Calculated properties

Crystal	Space group	Method	Result
AgSeF6	Fm-3m, no. 225	r²SCAN	plasma energy 2.67 eV; square root of the mean-square Fermi velocity 5.59 ×10⁵ m/s; interconnect figure of merit ρλ 38.5 ×10⁻¹⁶ Ω m²
Mg8AgAu2	C2/m, no. 12	r²SCAN	plasma energy 5.68 eV; square root of the mean-square Fermi velocity 9.03 ×10⁵ m/s; interconnect figure of merit ρλ 14.6 ×10⁻¹⁶ Ω m²; smallest intraband plasma frequency 4.82 eV; maximum plasma frequency 6.11 eV; ρλ product along the best axis 12.5 ×10⁻¹⁶ Ω m²
Am3Si4	Immm, no. 71	r²SCAN	plasma energy 2.72 eV; square root of the mean-square Fermi velocity 3.25 ×10⁵ m/s; interconnect figure of merit ρλ 22.8 ×10⁻¹⁶ Ω m²; smallest intraband plasma frequency 1.89 eV; maximum plasma frequency 3.65 eV; ρλ product along the best axis 13.1 ×10⁻¹⁶ Ω m²
Au2Sn	Pnma, no. 62	r²SCAN	plasma energy 6.16 eV; square root of the mean-square Fermi velocity 9.17 ×10⁵ m/s; interconnect figure of merit ρλ 12.7 ×10⁻¹⁶ Ω m²; smallest intraband plasma frequency 6.01 eV; maximum plasma frequency 6.29 eV; ρλ product along the best axis 12.4 ×10⁻¹⁶ Ω m²
LaPtCu2Ga2	Cmmm, no. 65	r²SCAN	plasma energy 5.26 eV; square root of the mean-square Fermi velocity 5.84 ×10⁵ m/s; interconnect figure of merit ρλ 11.0 ×10⁻¹⁶ Ω m²; smallest intraband plasma frequency 4.56 eV; maximum plasma frequency 6.20 eV; ρλ product along the best axis 9.02 ×10⁻¹⁶ Ω m²
SrCoAl6	P4/mmm, no. 123	r²SCAN	plasma energy 4.85 eV; square root of the mean-square Fermi velocity 6.59 ×10⁵ m/s; interconnect figure of merit ρλ 14.3 ×10⁻¹⁶ Ω m²; smallest intraband plasma frequency 3.82 eV; maximum plasma frequency 5.29 eV; ρλ product along the best axis 12.1 ×10⁻¹⁶ Ω m²
La3Cu2Sn3	Cmcm, no. 63	r²SCAN	plasma energy 1.85 eV; square root of the mean-square Fermi velocity 2.71 ×10⁵ m/s; interconnect figure of merit ρλ 43.2 ×10⁻¹⁶ Ω m²; smallest intraband plasma frequency 1.55 eV; maximum plasma frequency 2.06 eV; ρλ product along the best axis 34.3 ×10⁻¹⁶ Ω m²
SrAuGa	P63/mmc, no. 194	r²SCAN	plasma energy 5.52 eV; square root of the mean-square Fermi velocity 7.20 ×10⁵ m/s; interconnect figure of merit ρλ 12.5 ×10⁻¹⁶ Ω m²; smallest intraband plasma frequency 5.02 eV; maximum plasma frequency 5.75 eV; ρλ product along the best axis 12.0 ×10⁻¹⁶ Ω m²